Calculated properties

At the r2SCAN meta-GGA level, CoPd4Ni2Fe (space group P4mm) shows a net magnetic moment μ of 1.04 μB per atom.
At the MGGAC level, Ti3RhCo2 (space group P4/mmm, No. 123) (remark: doubtful) shows a net magnetic moment μ of 0.43 μB per atom.
According to r2SCAN meta-GGA, FePd8 (space group I4/mmm, No. 139) has a net magnetic moment μ of 0.70 μB per atom.
At the r2SCAN+rVV10 level, Sr2PuS4 (space group Pbam, No. 55) shows a net magnetic moment μ of 0.57 μB per atom.
According to HSE06 hybrid DFT, Am2O2BrCl (space group P4mm, No. 99) (+3% biaxial (100) strain at constant perpendicular cell length) has a net magnetic moment μ of 2.00 μB per atom.
At the r2SCAN+rVV10 level, PtAs2 (space group R-3m, No. 166) shows a net magnetic moment μ of 0.00 μB per atom.
At the r2SCAN meta-GGA level, Hf4Co (space group I4/m, No. 87) shows a net magnetic moment μ of 0.29 μB per atom.
At the r2SCAN+rVV10 level, La4CO3 (space group Cmmm, No. 65) shows a net magnetic moment μ of 0.00 μB per atom.